Calculated properties

Within DFT-r2SCAN, CaRh2Sn2 (P4/nmm) is found to have a maximum ρλ over the transport axes of 41.9 ×10⁻¹⁶ Ω m². tetragonal ordered Hf₀.₇₅Ti₀.₂₅O₂ (I4̄2m) was studied in DFT-r2SCAN (remark: signs depend on the cell's orientation), where its frequency-doubling coefficient d14 equals -1.43 pm/V. Within r²SCAN+rVV10, a film of Pmc2₁ ScAlN₂(110) [wurtzite (10-10)] on F4̄3m GaP(110) is found to have a work of separation of 1.25 J/m^2, a shortest nearest-neighbour distance across the interface of 1.75 Å and an interface dipole Δ of -2.11 eV. monoclinic Li₃Cr₂PuS₆ (C2/m) was studied in DFT-r2SCAN, where its electron effective mass along a direction 7° from [101] equals 1.5 m_e, its electron effective mass along b equals 1.9 m_e and its electron effective mass along a direction 6° from [101̄] equals 2.6 m_e.